Q: What does r²SCAN+D3(BJ)-ATM give for the (100) face of HfGeO₄ (P4/nbm) (film 7.6 angstroms in thickness)?
A: The surface electron affinity is 3.7 eV.

Q: What does r²SCAN+U give for the (010) face of MnV₂O₆ (C2/c) (2 O termination above MnV₂, from the bulk band edges)?
A: The surface electron affinity is 5.6 eV.

Q: What does DFT-HSE06 give for the (110) face of Y₃TaO₇ (Cmcm) (half a layer of O termination above 3 O, from the bulk band edges)?
A: The surface electron affinity is 2.6 eV.

Task: estimate the DFT-HSE06 result for the (001) face of SrAl₂O₄ (P2₁) (AlO termination above Al, from the bulk band edges).
Answer: surface electron affinity 2.0 eV

Task: estimate the DFT-r2SCAN result for the (001) face of SmCrS₃ (Pnma) (S termination above Sm, from the bulk band edges) (remark: 4f levels left out).
Answer: surface electron affinity 4.5 eV

Task: estimate the HSE12 result for the (100) face of SrLaNiO₄ (I4mm) (film 3.8 angstroms in thickness) (remark: doubtful: this k-mesh is coarse for a metal).
Answer: surface electron affinity 3.8 eV

Task: estimate the r²SCAN+U result for the (001) face of Ba₃Mo₂O₇ (I4/mmm) (O termination above Ba, from the bulk band edges).
Answer: surface electron affinity 1.2 eV

Task: estimate the DFT-r2SCAN result for the (201̄) face of Ag₂Ga₂Se₃S (C2) (Ag termination above S, from the bulk band edges).
Answer: surface electron affinity 4.5 eV

Q: What does r²SCAN+rVV10 give for the (001) face of Cs₂Au₂SnS₄ (Fddd) (CsAu termination above 2 S, from the bulk band edges)?
A: The surface electron affinity is 2.9 eV.